Calculated properties

[PET-OMATPES (a learned potential that was trained on r2SCAN), at its own relaxed structure and not DFT's] geikielite (magnesium titanate): unit cell volume (hexagonal axes) = 307.2 Å³, number of formula units Z = 6
[DFT (r2SCAN)] As1 Cr1 Fe1 O3 Sr2 (P4/nmm): unit cell volume (16 atoms) = 244.2 Å³